Computed values

According to r2SCAN meta-GGA, BaNb$_{15}$N$_{20}$ (space group Cm) has a shear elastic modulus of 82 GPa and a modulus of elasticity of 206 GPa.
At the r²SCAN+rVV10 level, VTeI (space group P2$_{1}$/m) shows a net magnetization of 0.7 Bohr magnetons per atom.
According to DFT (PBEsol), Mg$_{3}$Sc$_{4}$Ti (space group P4/mmm) has a lowest Γ-point phonon frequency excluding acoustic modes (imaginary reported as negative) of 75.35 cm-1.
At the r2SCAN meta-GGA level, Mg$_{2}$WMoN$_{4}$ (space group P$\bar{6}$m2) shows a calculated energy gap of 0.7 eV.
According to r²SCAN+rVV10, NpO$_{2}$(IO$_{3}$)$_{2}$ (space group P2$_{1}$/c) has a net magnetization of 0.1 Bohr magnetons per atom.
At the HSE06 hybrid DFT level, a Ti–P defect pair (Ti$_\text{Si}$–P$_\text{Si}$) in beta-Si$_{3}$N$_{4}$ (remark: some electrons of P_Si–Ti_Si(-3) may be the host's own; another spin is within 0.1 eV) shows a total magnetic moment in charge state -3 of 0 Bohr magnetons.
According to r2SCAN meta-GGA, PrTi2Al20 (space group Fd-3m) has an ε″ (interband, 3 eV) of 17 and an ε″ (interband, 5 eV) of 7.8.
At the r2SCAN meta-GGA level, AgZn$_{2}$MnS$_{4}$ (space group I$\bar{4}$2m) shows a magnitude of C$_{Q}$(S) of 1.91 MHz and a highest NQR transition frequency for S of 0.960 MHz.
At the HSE06+SOC level, electrons in TlHg5Cl11 (space group C2/m) shows a thermopower S with 1e+18 carriers/cm³ at 600 K of -537 uV/K, a thermopower S with 1e+19 carriers/cm³ at 600 K of -340 uV/K and a thermopower S with 1e+20 carriers/cm³ at 600 K of -157 uV/K.
According to HSE06 hybrid DFT, a (1 0 0) slab of CaLaFe$_{2}$O$_{6}$ (space group Pmn2$_{1}$) (CaLaO$_{2}$-terminated, with 2 O beneath, from the bulk band edges) has a VBM depth below vacuum of 4.2 eV.
At the r²SCAN+rVV10 level, Li(NH$_{3}$)$_{2}$NH$_{2}$ (space group C222$_{1}$) shows an energy separation between the two highest valence bands of 0.00 eV.
According to r2SCAN meta-GGA, Ag$_{2}$MgSiSe$_{3}$S (space group Cm) has a lowest formation energy of an A$_{B}$ + B$_{A}$ antisite defect pair of 0.17 eV.